formula	symmetry	functional	result
La2NiZnC	P4/mmm, tetragonal	PET-OMat-S (machine-learned potential)	unit cell volume 106.0 Å³; number of atoms in the cell 5
NdCo2Al	Pmma, orthorhombic	r²SCAN	unit cell volume 143.7 Å³; number of atoms in the cell 8; volume per atom 17.96 Å³
Y4Zn3Ga	R-3m, rhombohedral	PET-OMat-S (machine-learned potential)	unit cell volume (hexagonal axes) 549.7 Å³; number of formula units Z 3
NaNbO3	Pna21	r2SCANh	unit cell volume 235.0 Å³; number of formula units Z 4
zinc blende GaP	F-43m, cubic	r²SCAN	unit cell volume (8 atoms) 161.7 Å³; volume per atom 20.22 Å³
Ca2TaSnO6	P4/mmm	SevenNet-l3i5 (machine-learned potential)	unit cell volume (Z = 1) 134.7 Å³
BiPtI	R-3m, rhombohedral	r2SCAN+rVV10	unit cell volume (hexagonal axes) 520.2 Å³; number of atoms in the cell 18
Nb10Mo	C2/m, monoclinic	r²SCAN	unit cell volume 390.9 Å³; number of formula units Z 2
TeO3	R-3c	MACE-MPA-0 (machine-learned potential)	unit cell volume (hexagonal axes) 291.8 Å³; number of atoms in the cell 24
SrCaCo4N4	I422, tetragonal	r2SCAN+rVV10	unit cell volume 283.5 Å³; number of formula units Z 2
Hf3SiC	Cmcm, orthorhombic	SevenNet-l3i5 (machine-learned potential)	unit cell volume 331.7 Å³; number of formula units Z 4; volume per atom 16.59 Å³
Mg2Zn3S2Te3	R3m, rhombohedral	r²SCAN	unit cell volume (hexagonal axes) 793.3 Å³; number of atoms in the cell 30
NbRuPdCu	Pmmm	vdW-DF2	unit cell volume (4 atoms) 63.12 Å³
CuZnAs	F-43m, cubic	GGA-PBE	unit cell volume 198.8 Å³; number of atoms in the cell 12
Cd5Se2Te3	R3m	GGA-PBEsol	unit cell volume (hexagonal axes) 952.7 Å³; number of atoms in the cell 30; volume per atom 31.76 Å³
zinc blende SiGe	-	GGA-PBEsol	unit cell volume (8 atoms) 169.9 Å³